Computed values

| formula | space group | case | functional | remark | κ_L along the highest-κ_L direction (BTE, HSE06, 300 K) [W m⁻¹ K⁻¹] | orientation-averaged phonon thermal conductivity at 300 K excluding phonon-isotope scattering (BTE with the HSE06 hybrid functional) [W m⁻¹ K⁻¹] | lattice thermal conductivity κ_a at 300 K (Boltzmann transport, HSE06 hybrid functional) [W m⁻¹ K⁻¹] | κ_ph,b (300 K, HSE06 BTE) [W m⁻¹ K⁻¹] | κ_L along c at 300 K (HSE06, phonon BTE) [W m⁻¹ K⁻¹] |
|---|---|---|---|---|---|---|---|---|---|
| MnSiN₂ (manganese silicon nitride) | I4̄2d | temperature: 300 | HSE06 | without scattering by spins | 59.23 | 59.13 | 59.23 | 59.23 | 58.54 |